In the lab, Fe3C (cementite, Pnma) shows a resistivity of 140 μΩ cm (293 K). Fe3C [P6_322, No. 182] was studied in DFT-PBEsol, where its phonon-limited resistivity at 300 K equals 25.0 μΩ cm. Within DFT-r2SCAN, V2Co2Rh [P4/mbm, No. 127] is found to have a formation energy of -0.13 eV per atom. Ba3Nb2S9 [P2_1/c, No. 14] was studied in r2SCAN+rVV10, where its distance to the next valence band equals 0.00 eV. C10H10B2N4 [P2_1/m, No. 11] was studied in r2SCAN+rVV10, where its hole mass (along b) equals 3.2 m_e and its hole mass (normal to the bc plane) equals 7.1 m_e.